First-principles data

crystal	symmetry	case	theory	remark	result	lab value
PuReB2	Pnma, orthorhombic	-	r²SCAN	-	states at the Fermi level 0.75 per eV per atom	-
Sc3MnC4	Immm	-	r²SCAN	-	states at the Fermi level per eV per atom of its element (Sc 3d) 0.24; states at the Fermi level per eV per atom of its element (Mn 3d) 0.52; states at the Fermi level per eV per atom of its element (C 2p) 0.15	-
La3Y	I4/mmm, tetragonal	-	r²SCAN	-	volume 36.3 Å³/atom	-
SrVTeO6	P-31c, trigonal	-	r²SCAN	-	electrons per atom (filled shells, O 2p) 5.0; band centre from the valence band top (filled shells, O 2p) -4.02 eV	-
LaRhAl6	P4/mmm, tetragonal	-	r²SCAN	-	mean Bader basin volume (La) 23.5 Å³; mean Bader basin volume (Rh) 35.3 Å³; mean Bader basin volume (Al) 15.4 Å³	-
PaOsSb3	Pbcm, orthorhombic	-	r²SCAN	-	largest atomic moment 0.45 μB; magnetisation 0.00 T; size of the spin polarisation at Fermi level 0.00 %; lead of parallel spins over the best other order -9 meV per magnetic atom	-
Mg6Al7	R-3m, rhombohedral	-	r²SCAN	-	absorption of a small sphere in water (400 to 700 nm) 5.1 μm²/μm³; absorption of a small sphere in water (700 to 1350 nm) 1.4 μm²/μm³	-
SrCoGa	P4/nmm, tetragonal	-	r2SCAN+rVV10	-	permittivity at 633 nm (ε1) -3.1; permittivity at 633 nm (ε2) 15	-
NaLi2SbCl6	R3, rhombohedral	-	r²SCAN	-	mean electron mass 1.50 m_e	-
Fe2VS3	P21/m, monoclinic	-	r2SCAN+rVV10	-	energy above hull 78 meV/atom; cohesive energy 4.73 eV/atom; density 4.04 g/cm³	-
BaPd5	P6/mmm, hexagonal	-	r²SCAN	-	root mean square Fermi speed 0.38 ×10⁶ m/s; coupling weighted logarithmic mean phonon energy 9.5 meV; coupling weighted root mean square phonon energy 12 meV; lambda times mean square phonon energy 56 meV²; phonon energy below which half of lambda lies 9.7 meV; highest phonon energy 30 meV	-
MgVSiO4	Cmcm	-	r²SCAN	-	largest atomic moment 2.23 μB; magnetisation 0.00 T; lead of parallel spins over the best other order -105 meV per magnetic atom	-
CsTlNiSe2	Imm2, orthorhombic	-	r2SCAN+rVV10	doubtful	hole mass (harmonic mean over directions) 1.293 m_e	-
amorphous Ge27Se48S25	-	-	r2SCAN+rVV10	a learned potential made the glass	density 3.574 g/cm³; Young's modulus 12.068 GPa; mean coordination 2.547; mean bond length 2.320 Å; formation energy -0.179 eV/atom	-
Ta5Cr4Al	P4/mmm, tetragonal	-	r²SCAN	-	plasma frequency 3.23 eV; rms Fermi velocity 3.46 ×10⁵ m/s; resistivity times mean free path 18.0 ×10⁻¹⁶ Ω m²; lowest plasma frequency 1.16 eV; highest plasma frequency 3.86 eV; resistivity times mean free path along best axis 12.7 ×10⁻¹⁶ Ω m²	-
Cu2Al2SeS3 (20-1)	C2, monoclinic	terminated by S over Al, from the bulk band edges	HSE06	-	surface electron affinity 3.49 eV	-
CrI2	I41/amd, tetragonal	-	HSE06	-	calculated band gap 2.36 eV	-
YAlTa2O8	P2	-	r²SCAN	-	onset of strong absorption (10 per μm) 4.850 eV; reflectance at 589 nm 13.65 %; refractive index at 589 nm 2.172; extinction coefficient at 589 nm 0.000; refractive index at 193 nm 2.289; extinction coefficient at 193 nm 1.331	-
AgAsBr4	C2/c, monoclinic	-	r2SCAN+rVV10	-	electron mass (at 14° from the normal to the ab plane) 1.0 m_e; electron mass (at 14° from a) 1.9 m_e; electron mass (along b) 3.4 m_e	-
Ca2AuCu4As3	P-4m2	-	r²SCAN	-	lattice constant a 4.146 Å; lattice constant c 10.32 Å; density 7.079 g/cm³; mean distance to the nearest neighbour 2.563 Å; shortest distance from Cu to its first shell of neighbours 2.326 Å; longest distance from Cu to its first shell of neighbours 2.531 Å	-
C6H6BrN5	P21, monoclinic	-	r2SCAN+rVV10	-	bulk modulus 17 GPa	-
F-43m AlP(110) on Fd-3m Si(110)	-	-	r2SCAN+rVV10 with HSE06 band edges	-	valence offset (film less substrate) -1.14 eV; conduction offset (film less substrate) 0.00983 eV	the interface of AlP with Si: valence band offset = 1.35 eV (Si's edge is the higher)
CoGeIrO6	P-31c, trigonal	-	r2SCAN+U	-	net moment 0.00 μB/atom	-
LaCu2GaSn (100)	P4/nmm, tetragonal	4.4 Å thick	HSE06	doubtful: the cells may differ in a second way, such as a distortion that only some of them made, so their differences needn't come from the stated change	work function 4.13 eV	-